DFT (r2SCAN) run on Pd4AuBi (C2/m) finished: unit-cell volume = 202.7 Å³, number of atoms in the cell = 12
WC run on tetragonal Hf2InAl (I-4m2, no. 119) finished: unit-cell volume = 160.1 Å³, number of formula units Z = 2
PET-OMat-S (machine-learned potential) run on monoclinic Ru2CoNiSi8 (Cm, no. 8) finished: unit-cell volume = 333.2 Å³, number of formula units Z = 2
DFT (PBE) run on La2Ir3PtSi4 (P-4m2) finished: unit-cell volume (10 atoms) = 178.2 Å³, volume per atom = 17.82 Å³
MACE-MPA-0 (machine-learned potential) run on cubic Mn3Ga (Pm-3m, no. 221) finished: unit-cell volume = 51.26 Å³, number of formula units Z = 1
PBE+U run on Ba2MnO3 (C2/c) finished: unit-cell volume = 886.6 Å³, number of atoms in the cell = 48
DFT (r2SCAN) run on Mg2Y3Li (P4/mmm) finished: unit-cell volume = 163.9 Å³, number of formula units Z = 1
r²SCAN+rVV10 run on BaLaAlSe4 (P21/m) finished: unit-cell volume = 403.2 Å³, number of formula units Z = 2
r²SCAN+rVV10 run on monoclinic InNbRuS5 (Pm, no. 6) finished: unit-cell volume (Z = 2) = 318.2 Å³, volume per atom = 19.89 Å³
hybrid DFT (HSE06) run on monoclinic La2NiRuO6 (P21/c, no. 14) finished: unit-cell volume = 245.9 Å³, number of formula units Z = 2
r²SCAN+rVV10 run on hexagonal rubidium sulfide (P-62m, no. 189) finished: unit-cell volume = 306.2 Å³, number of formula units Z = 3
PET-OMat-S (machine-learned potential) run on trigonal AgCuAl (P3m1, no. 156) finished: unit-cell volume = 45.38 Å³, number of atoms in the cell = 3, volume per atom = 15.13 Å³
DFT (PBEsol) run on tetragonal HfIr2 (I41/amd, no. 141) finished: unit-cell volume (24 atoms) = 377.3 Å³
DFT (PBE) run on monoclinic InGa3O6 (Cm, no. 8) finished: unit-cell volume = 238.4 Å³, number of formula units Z = 2, volume per atom = 11.92 Å³
DFT (r2SCAN) run on cubic TiNi5 (F-43m, no. 216) finished: unit-cell volume = 273.8 Å³, number of formula units Z = 4, volume per atom = 11.41 Å³
optB86b-vdW run on tetragonal Mg3Sc4Al (P4/mmm, no. 123) finished: unit-cell volume (8 atoms) = 174.0 Å³
DFT (PBE) run on tetragonal YIr4B4 (P42/n, no. 86) finished: unit-cell volume (Z = 2) = 232.0 Å³
PET-OMat-S (machine-learned potential) run on orthorhombic Si4Sn3Ge (Fmm2, no. 42) finished: unit-cell volume = 836.2 Å³, number of formula units Z = 4, volume per atom = 26.13 Å³
BLYP run on monoclinic lead metastannate (C2/m, no. 12) finished: unit-cell volume (Z = 4) = 332.5 Å³, volume per atom = 16.63 Å³
DFT (PBE) run on AgCuPt (F-43m) finished: unit-cell volume (12 atoms) = 205.9 Å³
DFT (PBE) run on ScLuO3 (R3) finished: unit-cell volume (hexagonal axes, 60 atoms) = 776.3 Å³
r²SCAN+U run on orthorhombic Li3MnO2F2 (Cmmm, no. 65) finished: unit-cell volume = 139.5 Å³, number of formula units Z = 2
r²SCAN+rVV10 run on rhombohedral yttrium oxychloride finished: unit-cell volume (hexagonal axes, 18 atoms) = 345.1 Å³, volume per atom = 19.17 Å³
DFT (r2SCAN) run on monoclinic SrTiSiO5 (C2/c, no. 15) finished: unit-cell volume (32 atoms) = 389.4 Å³